First-principles data

* hexagonal Al₂GeTi₆ (P-62m, no. 189): r²SCAN formation energy relative to the convex hull 51 meV per atom, crystal binding energy relative to isolated atoms 4.76 eV atom⁻¹, D(EF) 0.76 per eV per atom, Sommerfeld parameter γ from the bare DOS at EF 16.11 mJ/(mol K²), mass density 4.55 g/cc
* orthorhombic CrTe₂ (Cmce, no. 64): r2SCAN+rVV10 formation energy relative to the convex hull 33 meV per atom, crystal binding energy relative to isolated atoms 3.27 eV atom⁻¹, D(EF) 0.44 per eV per atom, Sommerfeld parameter γ from the bare DOS at EF 3.12 mJ/(mol K²), mass density 6.40 g/cc, formation energy with SOC -0.353 eV atom⁻¹
* orthorhombic IrMg₂Sc₃ (Cmmm, no. 65): r²SCAN formation energy relative to the convex hull 29 meV per atom, crystal binding energy relative to isolated atoms 4.21 eV atom⁻¹, D(EF) 0.59 per eV per atom, Sommerfeld parameter γ from the bare DOS at EF 8.34 mJ/(mol K²), mass density 5.05 g/cc, formation energy with SOC -0.439 eV atom⁻¹
* orthorhombic CrH₇Mg₃ (Cmcm, no. 63): r²SCAN formation energy relative to the convex hull 44 meV per atom, crystal binding energy relative to isolated atoms 2.45 eV atom⁻¹, D(EF) 0.05 per eV per atom, Sommerfeld parameter γ from the bare DOS at EF 1.3 mJ/(mol K²), mass density 2.17 g/cc
* tetragonal CoIr₂Rh (I4/mmm, no. 139): r²SCAN formation energy relative to the convex hull 19 meV per atom, crystal binding energy relative to isolated atoms 6.10 eV atom⁻¹, D(EF) 0.68 per eV per atom, Sommerfeld parameter γ from the bare DOS at EF 6.44 mJ/(mol K²), mass density 16.88 g/cc, formation energy with SOC -0.009 eV atom⁻¹
* Zr4TiIn5 (P4/mmm): r²SCAN formation energy relative to the convex hull 13 meV per atom, crystal binding energy relative to isolated atoms 4.34 eV atom⁻¹, D(EF) 0.54 per eV per atom, Sommerfeld parameter γ from the bare DOS at EF 12.7 mJ/(mol K²), mass density 7.64 g/cc
* hexagonal AlCu₆Sn (P-6m2, no. 187): r²SCAN formation energy relative to the convex hull 45 meV per atom, crystal binding energy relative to isolated atoms 3.83 eV atom⁻¹, D(EF) 0.29 per eV per atom, Sommerfeld parameter γ from the bare DOS at EF 5.44 mJ/(mol K²), mass density 8.37 g/cc, formation energy with SOC -0.056 eV atom⁻¹
* tetragonal CaGeMn₂N₄ (I-42m, no. 121): PET-OMat, harmonic, at constant volume, on a structure that the potential relaxed and DFT didn't harmonic heat capacity at 298 K by a learned potential 154.4 J/(mol K)
* cubic CoInPdSc (F-43m, no. 216): PBEsol+DMFT coefficient of the T-linear term in the electronic heat capacity 19.720 mJ/(mol K²)
* monoclinic Ag₃In₉Sr (C2/m, no. 12): r²SCAN formation energy relative to the convex hull 55 meV per atom, crystal binding energy relative to isolated atoms 2.61 eV atom⁻¹, D(EF) 0.38 per eV per atom, Sommerfeld parameter γ from the bare DOS at EF 11.4 mJ/(mol K²), mass density 7.60 g/cc
* tetragonal Al₃Co₄Ti (I4/mmm, no. 139), at 3 GPa: PBEsol+DMFT coefficient of the T-linear term in the electronic heat capacity 25.536 mJ/(mol K²)
* orthorhombic IrTa₄W₃ (Pmmm, no. 47): r²SCAN formation energy relative to the convex hull 49 meV per atom, crystal binding energy relative to isolated atoms 8.13 eV atom⁻¹, D(EF) 0.50 per eV per atom, Sommerfeld parameter γ from the bare DOS at EF 9.44 mJ/(mol K²), mass density 18.33 g/cc, formation energy with SOC -0.275 eV atom⁻¹